Computed values

## Mg2Pd2In3 [C2/m, #12]
r2SCAN results
unit cell volume: 284.1 Å³
number of formula units Z: 2

## Cd4Se3Te [Pmm2]
PBEsol results
cell volume V (8 atoms): 235.0 Å³
volume per atom: 29.38 Å³

## Gd2GeMoO8 [I-4]
PBE+U results
unit cell volume: 304.8 Å³
number of atoms in the cell: 24

## KCo2S3 [Cmcm, #63]
r2SCAN results
unit cell volume (24 atoms): 531.1 Å³

## epsilon-Bi2O3 [Pccn, #56]
r2SCAN+D4 results
cell volume (Z = 4): 351.6 Å³
volume per atom: 17.58 Å³

## Na2CaSnSTe3 [Cm]
PBEsol results
conventional cell volume (Z = 2): 579.1 Å³

## ZrMoI7 [C2/m, #12]
r2SCAN+rVV10 results
unit cell volume: 1437 Å³
number of formula units Z: 4
volume per atom: 39.93 Å³

## TiIr3Al2 [P4/mmm]
r2SCAN results
volume of the conventional unit cell: 83.58 Å³
number of atoms in the cell: 6